Calculated properties

With PBEsol, we obtain for Pd3Cu2In2 (C2/m) a cell volume V (14 atoms) of 212.4 Å³.

With r2SCAN, we obtain for Cu3AgIn4Te8 (Cm) a cell volume V of 1004 Å³ and a number of formula units Z of 2.

With optB86b-vdW, we obtain for Rb2Pt2Ge (R-3m) a cell volume V (hexagonal axes) of 529.8 Å³ and a number of formula units Z of 3.

With PET-OMAD-S (machine-learned potential), we obtain for B2 VRu a cell volume V (Z = 1) of 26.18 Å³ and a volume per atom of 13.09 Å³.